Simulation summary

GFN1-xTB (tight binding) predicts that InB3As4 in P-43m has a conventional cell volume (8 atoms) of 131.2 Å³.
DFT-r2SCAN predicts that MgAu2Al in Cm has a conventional cell volume of 135.9 Å³, a number of formula units Z of 2 and a volume per atom of 16.99 Å³.
r2SCAN+rVV10 gives NaPb2GaBr6 in R3 a conventional cell volume (hexagonal axes) of 1017 Å³, a number of formula units Z of 3 and a volume per atom of 33.90 Å³.
r2SCAN+rVV10 predicts that IrCu2 in C2/m, monoclinic has a conventional cell volume of 148.8 Å³ and a number of formula units Z of 4.
SevenNet-l3i5 (machine-learned potential) gives AgAlSb4O12 in P2/m, monoclinic a conventional cell volume (18 atoms) of 222.4 Å³.
r2SCAN+SOC predicts that Y2CuAl3 in Cm has a conventional cell volume of 243.3 Å³, a number of formula units Z of 2 and a volume per atom of 20.28 Å³.
DFT-PBEsol gives WPt2Al4 in C2/m a conventional cell volume (Z = 2) of 217.5 Å³.
PBE+D3(BJ) predicts that WTaO4 in P-6m2, hexagonal has a conventional cell volume (Z = 1) of 71.91 Å³ and a volume per atom of 11.99 Å³.
DFT-PBEsol predicts that AgTlSe in Pnma, orthorhombic has a conventional cell volume (12 atoms) of 280.6 Å³.
rev-vdW-DF2 gives Sn2SSe in P2_1/m, monoclinic a conventional cell volume of 207.5 Å³ and a number of formula units Z of 2.
r2SCAN+U predicts that CsZnMoF6 in Imma, orthorhombic has a conventional cell volume of 608.4 Å³, a number of atoms in the cell of 36 and a volume per atom of 16.90 Å³.
DFT-PBEsol gives LaScAuSi2 in I-4m2, tetragonal a conventional cell volume (Z = 2) of 200.7 Å³ and a volume per atom of 20.07 Å³.
DFT-PBEsol predicts that SrTiSn2Si2 in Amm2, orthorhombic has a conventional cell volume (Z = 2) of 266.9 Å³.
DFT-PBEsol gives ScGaN2 in P3m1, trigonal a conventional cell volume of 102.2 Å³ and a number of formula units Z of 2.
mBEEF gives CdSiSbAs in I2_12_12_1, orthorhombic a conventional cell volume (16 atoms) of 430.6 Å³ and a volume per atom of 26.91 Å³.
revTPSS predicts that Sc5Al in P-62m has a conventional cell volume (Z = 1) of 133.7 Å³ and a volume per atom of 22.29 Å³.
SevenNet-0+D3(BJ) (machine-learned potential) predicts that ordered In0.5Ga0.5Se in R3m, rhombohedral has a conventional cell volume (hexagonal axes) of 327.2 Å³ and a number of atoms in the cell of 12.
DFT-HSE06 gives Hf4SnPbAs6 in I-42m, tetragonal a conventional cell volume of 488.3 Å³ and a number of atoms in the cell of 24.
DFT-r2SCAN gives Mg3Zn2O5 in Immm a conventional cell volume of 189.4 Å³, a number of atoms in the cell of 20 and a volume per atom of 9.470 Å³.
PBE+D3(BJ) predicts that BiSbTe3 in R3m, rhombohedral has a conventional cell volume (hexagonal axes, Z = 3) of 486.9 Å³.
DFT-r2SCAN gives Sr2PdSn6 in Amm2, orthorhombic a conventional cell volume (18 atoms) of 520.7 Å³ and a volume per atom of 28.93 Å³.
r2SCAN+rVV10 predicts that Mg2ZnO3 in Pnma, orthorhombic has a conventional cell volume of 224.4 Å³ and a number of atoms in the cell of 24.
PET-OMat-S (machine-learned potential) predicts that CuAu-ordered GaSb0.5As0.5 in P-4m2, tetragonal has a conventional cell volume of 107.5 Å³, a number of atoms in the cell of 4 and a volume per atom of 26.87 Å³.
r2SCAN+rVV10 predicts that BaZrTe3 in Pnma, orthorhombic has a conventional cell volume (Z = 4) of 689.0 Å³ and a volume per atom of 34.45 Å³.
DFT-PBEsol predicts that ordered Li3Sb0.25As0.75 in Pm-3m, cubic has a conventional cell volume of 237.0 Å³ and a number of atoms in the cell of 16.
r2SCAN+rVV10 gives Li4Ag2PbSi in R-3m, rhombohedral a conventional cell volume (hexagonal axes, Z = 6) of 786.7 Å³.
PET-OMat-S (machine-learned potential) gives Ag3Cl2Br in Immm, orthorhombic a conventional cell volume of 275.6 Å³ and a number of atoms in the cell of 12.
DFT-PBEsol predicts that MgZn2Te3 in Imm2, orthorhombic has a conventional cell volume (Z = 2) of 356.4 Å³.
DFT (LDA) gives As2PCl in P3m1 a conventional cell volume (12 atoms) of 235.5 Å³ and a volume per atom of 19.63 Å³.
MACE-MPA-0+D3(BJ) (machine-learned potential) predicts that Ti6In2Se in Fm-3m, cubic has a conventional cell volume (36 atoms) of 644.9 Å³ and a volume per atom of 17.91 Å³.
DFT-r2SCAN predicts that Na2CuAsO4 in P1, triclinic has a conventional cell volume (8 atoms) of 107.8 Å³ and a volume per atom of 13.47 Å³.
r2SCAN+U+rVV10 gives RbAgFe2Cl8 in C2/m, monoclinic a conventional cell volume (Z = 2) of 679.0 Å³ and a volume per atom of 28.29 Å³.